First-principles data

crystal	symmetry	method	reflectance (450 nm) [%]	reflectance (550 nm) [%]	reflectance (633 nm) [%]	reflectance (650 nm) [%]
HfFeSi$_2$	Pnma, No. 62	DFT-r2SCAN	49	55	57	57
Ni$_5$Cu$_2$Zn$_5$	C2/m, No. 12	DFT-r2SCAN	50	54	60	61
TiCuZn	P4/nmm, No. 129	DFT-r2SCAN	60	67	66	65
Hf2ZrTiN	P4/mmm	DFT-r2SCAN	44	47	51	53
Y$_4$CoRh$_3$	P4/mmm, No. 123	DFT-r2SCAN	41	44	51	53
Y$_5$BiTe$_4$	Immm, No. 71	r2SCAN+rVV10	25	20	17	17
Cu$_2$Au$_2$Ga	Cmc2$_1$, No. 36	DFT-r2SCAN	60	64	67	68
Ba3Pt8Au	R3m	DFT-r2SCAN	50	55	57	56
La$_2$Au$_3$Ga	Pmm2, No. 25	DFT-r2SCAN	44	52	59	60
RhBi$_3$	Im$\bar{3}$, No. 204	r2SCAN+rVV10	61	60	63	63
Hf3NbC2As2	P3m1	DFT-r2SCAN	39	43	51	51
PdBiSb	P2$_1$3, No. 198	DFT-r2SCAN	66	66	67	66
LiIrGe	P4/nmm, No. 129	DFT-r2SCAN	54	51	46	45
Pt$_3$Tl$_2$	P6$_3$/mmc, No. 194	DFT-r2SCAN	59	66	62	62
Ir3Ge7-type molybdenum antimonide	-	DFT-r2SCAN	55	53	52	50
PdPt$_3$In$_4$	R3, No. 146	DFT-r2SCAN	54	59	62	62
Ba$_2$NdIrO$_6$	Fm$\bar{3}$m, No. 225	DFT-r2SCAN	28	18	15	15
LaPt$_2$Al$_5$	Immm, No. 71	DFT-r2SCAN	56	57	54	53
Y2PdAg6	C2/m	DFT-r2SCAN	48	51	57	58
Ti$_3$Mn$_2$Pd	P4/mmm, No. 123	DFT-r2SCAN	60	58	55	55
HfRuC	P-62m	DFT-r2SCAN	50	50	47	46
TiRhZn	P$\bar{3}$m1, No. 164	DFT-r2SCAN	47	49	55	56
Mg$_2$Rh$_3$Ga	P$\bar{3}$m1, No. 164	DFT-r2SCAN	51	51	53	53
ScSnO$_2$	R$\bar{3}$m, No. 166	DFT-r2SCAN	59	68	69	69